* Nb6VIn (Pm-3): DFT (r2SCAN) shear modulus 66.9 GPa, Young's modulus 177 GPa, Poisson ratio 0.32, density 8.35 g/cm³, hydrostatic bulk modulus 166 GPa, universal anisotropy index 0.17
* Ti2Pt3Al (Cmmm): DFT (r2SCAN) shear modulus 60.6 GPa, Young's modulus 165 GPa, Poisson ratio 0.36, density 13 g/cm³, hydrostatic bulk modulus 192 GPa, universal anisotropy index 1.5
* Dy2AsO2 (I4/mmm): DFT (PBEsol) net magnetic moment 2.01 μB per atom
* tetragonal LiBO2: DFT (r2SCAN) highest phonon frequency 1211 cm-1, highest longitudinal phonon frequency at gamma 1211 cm-1, mean phonon frequency 613 cm-1, Debye temperature of the mean phonon frequency 1176 K, widest phonon gap 0 cm-1, zero point energy 114.1 meV/atom
* Ag2ZnGeS4 (Pc): DFT (r2SCAN) lowest optical phonon at the zone centre (negative if imaginary) 34.34 cm⁻¹, mean electronic relative permittivity 6.318, long-wavelength refractive index (mean over directions) 2.514
* MgZn2O3 (I-4m2), biaxially strained by -2.25% in the (110) plane: DFT (r2SCAN) mean lattice thermal conductivity at 300 K 33.35 W/(m K), lattice thermal conductivity across the c axis at 300 K 37.45 W/(m K), mean lattice thermal conductivity at 300 K with a single isotope of each element 36.09 W/(m K)
* SrPtAuBi2 (P21/m): r²SCAN+rVV10 mean Bader charge (Sr) 1.46 e, mean Bader charge (Pt) -0.94 e, mean Bader charge (Au) -0.92 e, mean Bader charge (Bi) 0.20 e
* ZrSnS3Te (P3m1): r²SCAN+rVV10 lowest optical phonon at the zone centre (negative if imaginary) 22.55 cm⁻¹
* Ta2PdAl3 (P63/mmc): DFT (r2SCAN) mean Bader charge (Ta) 0.37 e, mean Bader charge (Pd) -3.01 e
* GaN (P42/mnm), pressurized to 12 GPa: DFT (r2SCAN) mean lattice thermal conductivity at 300 K 155.7 W/(m K), lattice thermal conductivity across the c axis at 300 K 138.7 W/(m K), lattice thermal conductivity along the c axis at 300 K 189.6 W/(m K), mean lattice thermal conductivity at 300 K with a single isotope of each element 171.0 W/(m K) [expt.: GaN (P63mc): thermal conductivity = 200 W/(m K) (single crystal, 1e+18 carriers per cm³, in the basal plane, 298 K, n-type, laser flash); GaN (P63mc) at ambient pressure: thermal conductivity = 200 W/(m K) (along c); GaN (phase not stated) at ambient pressure: thermal conductivity = 2.3 W/(cm K) (single crystal, 298 K, freestanding, 200 um thick, steady-state four-probe)]
* layered perovskite Li2SrTa2O7 (Cmcm): DFT (r2SCAN) hole mass (along c) 2.6 m_e, hole mass (along a) 3.9 m_e, hole mass (along b) 4.6 m_e
* CaUP2 (R-3m): DFT (r2SCAN) unscreened plasma energy of free electrons 1.74 eV, lowest plasmon 16.30 eV, sunlight absorbed by an opaque piece 65 %, daylight through a 10 nm film 42 %, mean interband ε2 from 800 to 2500 nm 4.9
* Ag3Cu3P2S8 (P1): DFT (r2SCAN) electron mass (at 14° from c) 0.25 m_e, electron mass (at 36° from the normal to the bc plane) 0.27 m_e, electron mass (at 34° from b) 0.29 m_e
* Sr3Cu4Sn4 (I-43m): DFT (r2SCAN) mean Bader basin volume (Sr) 20.7 Å³, mean Bader basin volume (Cu) 16.4 Å³, mean Bader basin volume (Sn) 34.0 Å³
* Ba5Rh2Zn5 (C2/m): DFT (r2SCAN) field gradient Vzz (Rh) 4.28 ×10²¹ V/m², field gradient's asymmetry (Rh) 0.00
* Tl5AgO2S (P4/mmm): hybrid DFT (HSE06) density of states within about 0.4 eV of the Fermi level 0.073 states/eV per atom
* Na2OsO4 (P-62m): hybrid DFT (HSE06) theoretical least direct gap 1.92 eV, theoretical band gap with spin-orbit coupling 1.80 eV, theoretical least direct gap with spin-orbit coupling 1.87 eV
* Tl2CrO4 (Pnma): r²SCAN+rVV10 bulk modulus 34 GPa
* HfZr9Zn2 (P4/mmm): DFT (r2SCAN) resistivity times mean free path along worst axis 27.2 ×10⁻¹⁶ Ω m²
* Y6GaSb2 (P-62m): r²SCAN+rVV10 mean Bader charge (Y) 1.21 e, mean Bader charge (Ga) -2.73 e, mean Bader charge (Sb) -2.26 e
* Cu2HgGeSSe3 (Cm): DFT (r2SCAN) lowest optical phonon at the zone centre (negative if imaginary) 35.86 cm⁻¹
* Cu2MnGeS2Te2 (C2): hybrid DFT (HSE06) theoretical band gap 0.95 eV
* Ca2AuIn7 (P-4m2): DFT (r2SCAN) interband ε2 (0.5 eV) 34, interband ε2 (0.75 eV) 28, interband ε2 (1 eV) 32, interband ε2 (1.25 eV) 28, interband ε2 (1.5 eV) 37, interband ε2 (2 eV) 31
* Hf2NiCu3Al2 (P3m1): DFT (r2SCAN) elastic constant (C11) 271 GPa, elastic constant (C12) 99.1 GPa, elastic constant (C13) 87.4 GPa, elastic constant (C33) 275 GPa, elastic constant (C44) 79.8 GPa, elastic constant (C14) 11.2 GPa